Computed values

monoclinic InRuCe in C2/m was studied in r2SCAN, where its maximum ρλ over the transport axes equals 45.2 ×10⁻¹⁶ Ω m².

La4Sn in Imma was studied in r2SCAN, where its maximum ρλ over the transport axes equals 28.6 ×10⁻¹⁶ Ω m².

Within r2SCAN, monoclinic Cu2PdCa8 in Cm is found to have a maximum ρλ over the transport axes of 32.3 ×10⁻¹⁶ Ω m².

Within r2SCAN, tetragonal Al2Zn2La in I4/mmm is found to have a maximum ρλ over the transport axes of 16.6 ×10⁻¹⁶ Ω m².

orthorhombic Au3CuCa4 in Pmm2 was studied in r2SCAN, where its maximum ρλ over the transport axes equals 20.7 ×10⁻¹⁶ Ω m².

Within r2SCAN, tetragonal Ga6MgY in P4/mmm is found to have a maximum ρλ over the transport axes of 9.69 ×10⁻¹⁶ Ω m².

tetragonal NiCo5Sc2B2 in P4/mbm was studied in r2SCAN, where its maximum ρλ over the transport axes equals 29.4 ×10⁻¹⁶ Ω m² and its spin polarization of the current equals 33 %.

rhombohedral Y6TeS12 in R-3 was studied in r2SCAN, where its maximum ρλ over the transport axes equals 417 ×10⁻¹⁶ Ω m².

tetragonal IrRhScSi2 in I-4m2 was studied in r2SCAN, where its maximum ρλ over the transport axes equals 18.5 ×10⁻¹⁶ Ω m².

Within r2SCAN, orthorhombic In2MgCa in Pnma is found to have a maximum ρλ over the transport axes of 37.0 ×10⁻¹⁶ Ω m².

tetragonal In5Mg2Ca in I4/mmm was studied in r2SCAN, where its maximum ρλ over the transport axes equals 14.8 ×10⁻¹⁶ Ω m².

tetragonal InZn2Pd2 in P4/mbm was studied in r2SCAN, where its maximum ρλ over the transport axes equals 11.3 ×10⁻¹⁶ Ω m².